Crystal  Symmetry  Case  Theory  Electronic heat capacity coefficient γ [mJ/(mol K²)]  experiment
NbVAg8  Cmmm  -  PBEsol+DMFT  23.25  -
SmFe2C2  I4/mmm  under biaxial strain of +1.5% in the (100) plane  PBEsol+DMFT  7.225  -
YFe2Ge2  I4/mmm  -  PBEsol+DMFT  20.670  Sommerfeld coefficient 100 mJ/(mol K²) (ThCr2Si2 type, heat capacity)
cubic BaMoO3  -  under biaxial strain of +3.6% in the (001) plane, other dimensions fixed  PBEsol+DMFT  11.240  -